First-principles data

1. V3SeBr7 (Cm): r2SCAN+U+rVV10 shifted to the HSE06 gap refractive index at 589 nm for light polarized at 40° to a 2.39, refractive index (589 nm, 41° from c) 2.84, refractive index n along [010] at λ = 589 nm 3.04
2. C8H20N2O4 (P-1): r2SCAN+rVV10 me* 14.00 m₀
3. MgBi4O8 (P-1), (001)-plane biaxial strain: -1%: PET-OMAD-S+D3(BJ) (machine-learned potential) lowest q = 0 optical phonon frequency ν_opt (minus sign if imaginary) 49.33 cm^-1
4. ZrTiMn11 (Cm): DFT-r2SCAN number of electrons in occupied 4d states per Zr atom 3.2, DOS-weighted average of E − EF over occupied Zr 4d states -1.81 eV, number of electrons in occupied 3d states per Ti atom 3.0, DOS-weighted average of E − EF over occupied Ti 3d states -1.33 eV, number of electrons in occupied 3d states per Mn atom 5.6, DOS-weighted average of E − EF over occupied Mn 3d states -3.16 eV